Calculated properties

At the r²SCAN+rVV10 shifted to the HSE06 gap level, RbInSnCl6 (P312) shows a direct absorption onset at α = 1 μm⁻¹ of 4.05 eV, a calculated E_onset − E_g of 0.34 eV, a direct absorption onset at α = 10 μm⁻¹ of 4.85 eV, an optical absorption coefficient for vertical transitions at a wavelength of 589 nm of 0.00 per μm and an ideal solar cell efficiency η (thickness L = 0.5 μm, direct absorption) of 0.0 %.
According to r²SCAN+U+rVV10 shifted to the HSE06 gap, CoGa2Br6Cl2 (C2/m) has a direct absorption onset at α = 1 μm⁻¹ of 3.88 eV, a calculated E_onset − E_g of 0.13 eV, a direct absorption onset at α = 10 μm⁻¹ of 5.16 eV, an optical absorption coefficient for vertical transitions at a wavelength of 589 nm of 0.00 per μm and an ideal solar cell efficiency η (thickness L = 0.5 μm, direct absorption) of 0.1 %.
At the r²SCAN+rVV10 shifted to the HSE06 gap level, SOBr2 (Pca21) shows a direct absorption onset at α = 1 μm⁻¹ of 3.65 eV, a calculated E_onset − E_g of 0.03 eV, a direct absorption onset at α = 10 μm⁻¹ of 3.95 eV, an optical absorption coefficient for vertical transitions at a wavelength of 589 nm of 0.00 per μm and an ideal solar cell efficiency η (thickness L = 0.5 μm, direct absorption) of 0.7 %.
At the r²SCAN shifted to the HSE06 gap level, SrMg2Sn2O7 (I4/mmm) shows a direct absorption onset at α = 1 μm⁻¹ of 4.30 eV, a calculated E_onset − E_g of 0.91 eV, a direct absorption onset at α = 10 μm⁻¹ of 5.12 eV, an optical absorption coefficient for vertical transitions at a wavelength of 589 nm of 0.00 per μm and an ideal solar cell efficiency η (thickness L = 0.5 μm, direct absorption) of 0.0 %.